Calculated properties

Formula, Symmetry, Functional, Result
Mg2ZnAl, P63/mmc, PET-OMat-S (machine-learned potential), unit cell volume (8 atoms) 154.6 Å³; volume per atom 19.33 Å³
GeSb2Te4 (GST-124), R-3m, DFT (PBEsol), volume of the conventional unit cell (hexagonal axes) 606.1 Å³; number of atoms in the cell 21
InAl2Ga3N6, Pm, TPSS, unit-cell volume (12 atoms) 142.7 Å³
ScNbO4 (scandium orthoniobate), I41/a, SCAN+rVV10, volume of the unit cell (24 atoms) 260.0 Å³
Cd1 Li2 O4 Ti1, I-42m, r²SCANh, volume of the unit cell 188.3 Å³; number of atoms in the cell 16; volume per atom 11.77 Å³
body-centered cubic metallic silver, -, DFT (PBEsol), volume of the conventional unit cell 33.47 Å³; number of atoms in the cell 2; volume per atom 16.74 Å³
Fe5 O8 Zn1, Pmma, r²SCAN+U, conventional cell volume 304.1 Å³; number of formula units Z 2
La3 O1 Sb2, Pnma, r²SCAN+rVV10, unit cell volume (24 atoms) 709.0 Å³